First-principles data

Crystal; Symmetry; Method; Result
hexagonal ScFeO3; -; r²SCAN+U; electron effective mass in the ab plane 4.5 m_e
RbKCdPb; Ama2; r2SCAN; "conduction-band effective mass along a 0.30 m_e; effective electron mass in the c direction 0.64 m_e; electron effective mass along b 1.7 m_e"